Simulation summary

| Compound | Space group | Theory | Result |
|---|---|---|---|
| orthorhombic TiTe₅ | Cmcm | rev-vdW-DF2 | cell volume (Z = 4) 756.0 Å³ |
| Be2CdZnSe4 | R3m | MS-PBEl | cell volume (hexagonal axes, 24 atoms) 518.3 Å³ |
| ScSi2 | Cmcm | r²SCAN | cell volume 202.0 Å³; number of atoms in the cell 12 |
| rhombohedral NiIr₁₁PtCdSn₁₂Bi₂ | R3m | r²SCAN | cell volume (hexagonal axes) 1702 Å³; number of formula units Z 3 |
| triclinic C₂₄H₃₂CuN₄O₆ | P1̄ | r2SCAN+rVV10 | cell volume 588.3 Å³; number of atoms in the cell 67 |
| MgNi2O4 | I41/amd | r2SCAN+U | cell volume 278.9 Å³; number of formula units Z 4 |
| cubic Zr₃TiS | Pm3̄m | r²SCAN | cell volume (5 atoms) 111.2 Å³ |
| monoclinic BaZrWN₄ | P2₁ | r²SCAN | cell volume 233.1 Å³; number of formula units Z 2 |
| tetragonal Li₄NdPt₄ | I4/m | r²SCAN | cell volume 280.4 Å³; number of atoms in the cell 18 |
| monoclinic Bi₂HgSe₂Cl₄ | C2/m | GGA-PBEsol | cell volume 475.6 Å³; number of formula units Z 2 |
| orthorhombic Lu₂In₃Zn₃ | Pmm2 | PET-OMAD-S (machine-learned potential) | cell volume (Z = 1) 162.0 Å³; volume per atom 20.25 Å³ |
| cubic perovskite CsCdF₃ | - | GGA-PBEsol | cell volume 88.80 Å³; number of atoms in the cell 5 |
| tetragonal GeHf₂SiSb₂ | P4̄m2 | mBEEF | cell volume 117.8 Å³; number of atoms in the cell 6; volume per atom 19.62 Å³ |
| SrTe3 | P-421m | r²SCAN | cell volume 269.5 Å³; number of atoms in the cell 8 |
| tetragonal ThSbS | P4/nmm | GGA-PBEsol | cell volume 144.7 Å³; number of formula units Z 2; volume per atom 24.12 Å³ |
| hcp Re | P63/mmc | GGA-PBE | cell volume 29.73 Å³; number of atoms in the cell 2 |
| Cs4Ge(P2Se6)2 | Pca21 | r2SCANh | cell volume (84 atoms) 2874 Å³ |
| tetragonal Mn₂Au₁₀AlIn | I4/mmm | MACE-MPA-0 (machine-learned potential) | cell volume (28 atoms) 533.7 Å³; volume per atom 19.06 Å³ |
| fcc Au | - | GGA-PBEsol | cell volume 69.14 Å³; number of atoms in the cell 4 |
| tetragonal ScZrTaO₆ | P4₂nm | r²SCAN | cell volume 219.2 Å³; number of formula units Z 2 |
| tetragonal BaSrHf₂O₆ | I4̄2m | SevenNet-0 (machine-learned potential) | cell volume 288.1 Å³; number of formula units Z 2 |
| rhombohedral MgLaPd₂ | R3̄m | SevenNet-0 (machine-learned potential) | cell volume (hexagonal axes) 264.5 Å³; number of atoms in the cell 12 |
| tetragonal BaTiN₂ | P4/nmm | r²SCAN | cell volume (8 atoms) 127.9 Å³ |
| Ba2MgF6 | I4/mmm | HSE | cell volume 270.2 Å³; number of formula units Z 2 |